WC gives trigonal trimagnesium dibismuthide a cell volume V of 138.0 Å³ and a number of atoms in the cell of 5.
DFT-PBEsol predicts that ordered Zr<sub>1.5</sub>Ti<sub>0.5</sub>VC<sub>3</sub> in P3m1, no. 156 has a volume of the conventional unit cell (12 atoms) of 130.8 Å³ and a volume per atom of 10.90 Å³.
r2SCAN+U predicts that Tl5Np2Cl12 in P1 has a unit cell volume of 677.5 Å³ and a number of formula units Z of 1.
DFT (LDA) gives CdPb<sub>3</sub>S<sub>2</sub>Se<sub>2</sub> in R3m, no. 160 a unit cell volume (hexagonal axes, Z = 3) of 586.6 Å³ and a volume per atom of 24.44 Å³.
DFT-r2SCAN predicts that Na3CoO4 in P-1 has a cell volume of 173.3 Å³ and a number of atoms in the cell of 16.
DFT (LDA) gives anatase-type tin(IV) oxide in I4<sub>1</sub>/amd, no. 141 a conventional cell volume (12 atoms) of 161.6 Å³ and a volume per atom of 13.47 Å³.
DFT-PBEsol predicts that ordered SrZr<sub>0.5</sub>Ti<sub>0.5</sub>O<sub>3</sub> in Fm-3m, no. 225 has a conventional cell volume of 515.3 Å³, a number of atoms in the cell of 40 and a volume per atom of 12.88 Å³.
MACE-MPA-0 (machine-learned potential) gives Ga<sub>2</sub>Co<sub>3</sub>Mn in P-3m1, no. 164 a cell volume (12 atoms) of 143.0 Å³.
DFT-r2SCAN predicts that ordered In<sub>0.5</sub>Ga<sub>0.5</sub>Se<sub>0.5</sub>Te<sub>0.5</sub> in Ima2, no. 46 has a unit cell volume of 465.6 Å³, a number of atoms in the cell of 16 and a volume per atom of 29.10 Å³.
r2SCAN+rVV10 predicts that Cu<sub>3</sub>K<sub>3</sub>Sb<sub>2</sub> in R-3m, no. 166 has a volume of the unit cell (hexagonal axes) of 656.4 Å³, a number of formula units Z of 3 and a volume per atom of 27.35 Å³.
r2SCAN+rVV10 predicts that RbSb2 in C2/m has a unit cell volume (Z = 4) of 480.5 Å³ and a volume per atom of 40.04 Å³.
PET-MAD-S 1.6 (machine-learned potential) predicts that CdTlAg<sub>8</sub>Sc<sub>10</sub> in I4/mmm, no. 139 has a conventional cell volume (Z = 2) of 819.3 Å³.
DFT-r2SCAN predicts that Sc2HfZr4 in R3m has a unit cell volume (hexagonal axes, Z = 3) of 496.2 Å³.
SG4 gives Sn<sub>2</sub>CdBeSbAs<sub>3</sub> in Cm, no. 8 a volume of the conventional unit cell (16 atoms) of 415.1 Å³.
PET-MAD-S 1.6 (machine-learned potential) predicts that Be<sub>2</sub>PbP<sub>2</sub> in P-3m1, no. 164 has a unit cell volume of 85.49 Å³, a number of atoms in the cell of 5 and a volume per atom of 17.10 Å³.
DFT-PBE gives Ir2CdB2 in Fddd a conventional cell volume (40 atoms) of 566.8 Å³.
AM05 predicts that CdHgSTe in P3m1 has a unit cell volume of 117.8 Å³ and a number of formula units Z of 1.
DFT (LDA) predicts that GaGe2SbSe5 in P3m1 has a cell volume V of 198.8 Å³, a number of formula units Z of 1 and a volume per atom of 22.09 Å³.
DFT-HSE06 gives Pb<sub>2</sub>Ru in I4/mcm, no. 140 a unit cell volume (Z = 4) of 256.5 Å³.
SevenNet-0 (machine-learned potential) gives SbGa2P3 in I-4m2 a unit cell volume of 278.3 Å³, a number of atoms in the cell of 12 and a volume per atom of 23.19 Å³.
HSE03 predicts that Al<sub>3</sub>Ge in Fm-3m, no. 225 has a volume of the unit cell of 278.3 Å³, a number of formula units Z of 4 and a volume per atom of 17.39 Å³.
r2SCAN+rVV10 predicts that monoclinic Bi4IrI3 in C2/m has a unit-cell volume of 1137 Å³ and a number of atoms in the cell of 32.
DFT-r2SCAN predicts that SnNi<sub>2</sub>Tb<sub>2</sub> in P4/mbm, no. 127 has a volume of the unit cell of 195.0 Å³ and a number of atoms in the cell of 10.
HISS+SOC predicts that Ga<sub>2</sub>ZnSe<sub>3</sub>S in Cm, no. 8 has a unit-cell volume of 322.3 Å³, a number of formula units Z of 2 and a volume per atom of 23.02 Å³.